DFT results

r²SCAN+rVV10 predicts that Im-3m Mo(100) on Pm-3m TiTc(100), fit 4 has a work of separation of 8.35 J/m², a shortest distance across of 2.64 Å and a contact potential of -0.172 eV.